Computed values

With PBEsol+SOC, we obtain for hexagonal U2Ni3Al (P63/mmc) (uniaxial [11-20] strain of +2.4%) (remark: doubtful) a total magnetic moment per atom of 0.2 μB per atom.
Calculations on monoclinic Co9Te16 (P2/m) with DFT (r2SCAN) yield a total magnetic moment per atom of 0.0 μB per atom.
Calculations on CaCu5-type lanthanum pentanickel (P6/mmm) with DFT (r2SCAN) yield a total magnetic moment per atom of 0.3 μB per atom.
Calculations on trigonal BaZr2N3 (P-3m1) with DFT (r2SCAN) yield a total magnetic moment per atom of 0.0 μB per atom.